Simulation summary

crystal  space group  system  method  result
BeZnGe2As4  I-4  +1% uniaxial strain along [110], other dimensions held  PBEsol  minimum optical phonon frequency ω_min at the Γ point (imaginary modes negative) 81.66 cm⁻¹
ordered Cd0.4Hg0.2Zn0.4Te  R3m, #160  -  PBEsol  minimum optical phonon frequency ω_min at the Γ point (imaginary modes negative) 20.06 cm⁻¹; in-plane (⊥ c) lattice thermal conductivity at 300 K 2.741 W/m-K